Task: estimate the DFT (r2SCAN) result for Al₃RuCo₂ (P4/mmm, No. 123).
Answer: permittivity at 633 nm (ε1) -1.9 and permittivity at 633 nm (ε2) 16

Q: What does DFT (r2SCAN) give for YMg5Rh (Cmcm)?
A: The permittivity at 633 nm (ε1) is -12 and the permittivity at 633 nm (ε2) is 16.

Task: estimate the DFT (r2SCAN) result for LaScTiIr2 (I-4m2).
Answer: permittivity at 633 nm (ε1) 3.0 and permittivity at 633 nm (ε2) 16

Task: estimate the DFT (r2SCAN) result for Zn₂Au₆Pd (C2/m, No. 12).
Answer: permittivity at 633 nm (ε1) -15 and permittivity at 633 nm (ε2) 9.2

Task: estimate the DFT (r2SCAN) result for AlRhPt₂ (Cmmm, No. 65).
Answer: permittivity at 633 nm (ε1) -5.9 and permittivity at 633 nm (ε2) 22

Q: What does r2SCAN+rVV10 give for Ge2SbSe3 (P21/m)?
A: The permittivity at 633 nm (ε1) is 15 and the permittivity at 633 nm (ε2) is 8.8.

Task: estimate the DFT (r2SCAN) result for PdIrMg₂ (Fm3̄m, No. 225).
Answer: permittivity at 633 nm (ε1) -11 and permittivity at 633 nm (ε2) 16

Q: What does DFT (r2SCAN) give for Pd₅SbSe (P4/mmm, No. 123)?
A: The permittivity at 633 nm (ε1) is -4.3 and the permittivity at 633 nm (ε2) is 15.

Q: What does DFT (r2SCAN) give for Ga₂Au₅YCa (P4/mmm, No. 123)?
A: The permittivity at 633 nm (ε1) is -7.8 and the permittivity at 633 nm (ε2) is 19.

Task: estimate the r2SCAN+U result for Sr3Fe2SnO9 (P-3m1).
Answer: permittivity at 633 nm (ε1) 1.2 and permittivity at 633 nm (ε2) 3.3

Q: What does DFT (r2SCAN) give for PtCaP (P6̄m2, No. 187)?
A: The permittivity at 633 nm (ε1) is -7.2 and the permittivity at 633 nm (ε2) is 7.0.

Q: What does DFT (r2SCAN) give for Rh₉TaSc₂ (P4/mmm, No. 123)?
A: The permittivity at 633 nm (ε1) is -12 and the permittivity at 633 nm (ε2) is 24.

Task: estimate the DFT (r2SCAN) result for YbNiB4 (Pbam).
Answer: permittivity at 633 nm (ε1) 0.33 and permittivity at 633 nm (ε2) 14

Q: What does DFT (r2SCAN) give for Zn₁₁PtSc (C2/m, No. 12)?
A: The permittivity at 633 nm (ε1) is -7.1 and the permittivity at 633 nm (ε2) is 19.

Task: estimate the DFT (r2SCAN) result for LaY3Pd4 (Pm).
Answer: permittivity at 633 nm (ε1) -1.9 and permittivity at 633 nm (ε2) 16

Task: estimate the DFT (r2SCAN) result for GaCdNd (P6̄2m, No. 189).
Answer: permittivity at 633 nm (ε1) 7.5 and permittivity at 633 nm (ε2) 27